Computed values

* Cd₃Ge₂MgRh₄ [Cm]: r²SCAN unit cell volume 348.4 Å³, number of atoms in the cell 20
* BGa₃N₂P₂ [P3m1]: r2SCAN+D3(BJ) unit cell volume 107.7 Å³, number of atoms in the cell 8
* ZrMoO5 [P21/c]: r²SCAN unit cell volume (28 atoms) 360.1 Å³
* AsAu₃S₃ [R3c]: PBEsol unit cell volume (hexagonal axes, Z = 6) 865.6 Å³
* Al₃Ge [Pm3̄m]: PBEsol+D3(BJ) cell volume V (4 atoms) 64.42 Å³, volume per atom 16.10 Å³
* B2 CoAl [Pm-3m]: EAM (force field) conventional cell volume 26.15 Å³, number of formula units Z 1
* CuInS₄Sc₂ [Cmcm]: r2SCAN+rVV10 volume of the unit cell 634.6 Å³, number of formula units Z 4
* YMgSn [Pnma]: r²SCAN conventional cell volume (12 atoms) 304.7 Å³